Simulation summary

With PBEsol+DMFT at 600 K with a fixed double counting, we obtain for Cr2ZnC (P6_3/mmc, no. 194) (double counting: fixed, bands: pbesol, kelvin: 600) a share of the density of states projected onto magnetic ions at the poorer gap edge in dynamical mean-field theory (0 if there is no gap or a wide band sets it) of 0.00 %.
With r2SCAN+U, we obtain for PdCr2O6 (Pnnm) (at 300 K) a median mean free path Λ of thermal energy carriers of 100 nm, a κ-weighted median phonon speed of 3.9 km s⁻¹ and a median τph (heat carriers) of 22 ps.
Calculations on the GdSi–InGaAs2(001) interface with r2SCAN with HSE06 band edges (remark: this method failed a lab check: a barrier's change between two contacts on one III–V crystal; this method failed a lab check: a barrier's change between two nitrides or other such compounds on Si or Ge; 4f levels left out) yield a Schottky barrier Φn of -0.0441 eV and a Schottky barrier Φp of 0.563 eV.
Calculations on Ca4Al2N (I4_1/amd, no. 141) with r2SCAN yield an average volume per atom of 23.9 Å³/atom.